{"compound": "Cs3RbBr2I2", "space_group": "No. 166", "method": "SevenNet-0+D3(BJ) (machine-learned potential)", "remark": "doubtful: it relaxed to a cell whose proportions differ from the given one's by over 8%", "cell volume V (hexagonal axes) [Å³]": 1191, "number of atoms in the cell": 24}
{"compound": "LiZn2BS4", "space_group": "No. 82", "method": "hybrid DFT (HSE06)", "cell volume V (Z = 2) [Å³]": 275.2}
{"compound": "Tl2MnTeO6", "space_group": "No. 163", "method": "r2SCAN+U+rVV10", "cell volume V [Å³]": 324.4, "number of formula units Z": 2}
{"compound": "Cu3Au-type Pt3Pb", "method": "DFT-PBE", "cell volume V [Å³]": 70.39, "number of atoms in the cell": 4}
{"compound": "Al3GaSbAs3", "space_group": "No. 160", "method": "GFN1-xTB (tight binding)", "cell volume V (hexagonal axes, 24 atoms) [Å³]": 555.2}
{"compound": "Li3Co4O8", "space_group": "No. 166", "method": "r2SCAN+U", "cell volume V (hexagonal axes, 45 atoms) [Å³]": 384.8}
{"compound": "argyrodite Li6PO5Cl", "method": "DFT-PBEsol", "cell volume V [Å³]": 554.2, "number of atoms in the cell": 52, "volume per atom [Å³]": 10.66}
{"compound": "AgCu2Br3", "space_group": "No. 119", "method": "GFN1-xTB (tight binding)", "cell volume V (12 atoms) [Å³]": 319.8}